First-principles data

According to r2SCAN+rVV10, Ra2N (P63mc) has a sliding energy barrier of 0.06 meV Å⁻² and an energy barrier for interlayer sliding at the more resistant gap if two exist of 0.06 meV Å⁻².